Computed values

formula & space group & theory & remark & result \\
\hline
LiGd$_2$FeO$_6$ & R$\bar{3}$ & r²SCAN+U & - & valence-band hole effective mass within the ab plane 3.1 m_0; m*$_h$,∥c 0.72 m_0 \\
In3GaO6 & Cmc21 & r²SCAN+SOC & The undoped crystal's own electrons and holes change the coefficient by 10 μV/K or more up to 10¹⁸ per cm³ at 900 K, and the second set's often at heavier doping and lower temperature too. Those values hang on the gap, and on giving electrons and holes the same relaxation time. r2SCAN usually makes a gap too narrow. HSE06 gives these bands a gap of 2.24 eV & intrinsic Seebeck coefficient along the a axis at 900 K -741 uV/K; thermoelectric power of the undoped crystal parallel to the b axis at 900 K -746 uV/K; intrinsic Seebeck coefficient along the c axis at 900 K -381 uV/K \\